First-principles data

Formula & Symmetry & Method & Remark & Result \\
\hline
Nb3Ni & Pm-3n & r2SCAN meta-GGA & - & unit cell volume 130.3 Å³; number of atoms in the cell 8 \\
Sc6WO12 & R-3 & r2SCAN meta-GGA & - & conventional cell volume (hexagonal axes) 645.2 Å³; number of formula units Z 3 \\
LiTiCoSi & F-43m & r2SCAN+rVV10 & - & volume of the conventional unit cell (Z = 4) 184.2 Å³ \\
InGaN$_2$ & R-3m & HSE06 hybrid DFT & - & unit cell volume (hexagonal axes) 131.1 Å³; number of formula units Z 3; volume per atom 10.92 Å³ \\
NaNdFeWO$_6$ & P2$_1$ & r2SCAN+U & - & unit cell volume (20 atoms) 242.2 Å³ \\
SrGaBi & Pnma & r2SCAN meta-GGA & - & cell volume (Z = 4) 388.3 Å³ \\
MgCd$_4$Se$_2$Te$_3$ & I-4m2 & PET-MAD-S 1.6 (machine-learned potential) & - & volume of the conventional unit cell 639.2 Å³; number of formula units Z 2 \\
SiGe5N8 & Cc & r2SCAN+D3(BJ)-ATM & - & unit-cell volume 669.3 Å³; number of formula units Z 4; volume per atom 11.95 Å³ \\
MgCoO2 & P3m1 & GGA-PBEsol & not the ground state & unit-cell volume 46.13 Å³; number of atoms in the cell 4; volume per atom 11.53 Å³ \\
BaRh & P6$_3$/mmc & HSE06 hybrid DFT & - & unit-cell volume (4 atoms) 120.5 Å³; volume per atom 30.14 Å³ \\
strontianite (strontium carbonate) & Pnma & HSE06 hybrid DFT & - & cell volume (Z = 4) 262.4 Å³ \\
B2 LuAu & Pm-3m & WC & - & unit-cell volume 42.23 Å³; number of atoms in the cell 2 \\